Calculated properties

## BaAgO2 (space group P4/mmm)
MACE-MPA-0 (machine-learned potential) results
unit cell volume (Z = 1): 70.32 Å³
volume per atom: 17.58 Å³

## Pd2ScLa (space group P4/mmm, tetragonal)
r2SCAN meta-GGA results
unit cell volume (4 atoms): 83.84 Å³
volume per atom: 20.96 Å³

## LiGaSe2O6 (space group I-42d, tetragonal)
r2SCAN meta-GGA results
unit cell volume: 1102 Å³
number of formula units Z: 8
volume per atom: 13.78 Å³

## ZnCd2Al3Bi3S3 (space group Cm)
SevenNet-0 (machine-learned potential) results
unit cell volume: 689.0 Å³
number of formula units Z: 2